Simulation summary

With r2SCAN, we obtain for monoclinic HfTa2Pt2S10 (space group C2/m) (P = 4.5 GPa) a calculated band gap of 0.00 eV. Calculations on orthorhombic BaYCuTe3 (space group Cmcm) with r²SCAN+rVV10 yield an rms atomic displacement of barium per Cartesian direction at 298 K of 0.121 Å, an rms atomic displacement of yttrium per Cartesian direction at 298 K of 0.104 Å, an rms atomic displacement of copper per Cartesian direction at 298 K of 0.140 Å and an rms atomic displacement of tellurium per Cartesian direction at 298 K of 0.103 Å. Calculations on bøgvadite (Na2Ba2SrAl4F20) with r2SCAN yield an effective mass of electrons of 0.59 mₑ. With PET-OMat-S+D3(BJ) (machine-learned potential), we obtain for tetragonal Rb2TeCl4Br2 (space group I4/mmm) a V/N of 31.6 Å³/atom.